Calculated properties

Calculations on Au17Al12 (space group I-43m) (start: r²SCAN) with G0W0 from r2SCAN yield a lifetime of electrons at 2 eV by G0W0 of 10.8 fs, an inelastic mean free path of electrons at 2 eV by G0W0 of 5.3 nm, a lifetime of holes at 2 eV by G0W0 of 11.5 fs, an inelastic mean free path of holes at 2 eV by G0W0 of 6.9 nm and an inelastic mean free path of electrons at 5 eV by G0W0 of 1.7 nm.